First-principles data

At the PBEsol+DMFT level, CoGe [#62] shows an electronic specific heat coefficient C_el/T of 5.306 mJ/(mol K²).

According to r2SCAN, GaMgSr [#12] has a formation energy relative to the convex hull of 35 meV per atom, a cohesive energy of 2.46 eV per atom, a DOS at the Fermi level of 0.58 per eV per atom, an unrenormalised electronic heat capacity coefficient of 4.11 mJ/(mol K²) and a mass per unit volume of 3.60 g/cm3.